Computed values

At the r2SCAN level, Ba2CaNbS6 (C2/m) shows an average first-shell bond length around the S site of 2.441 Å.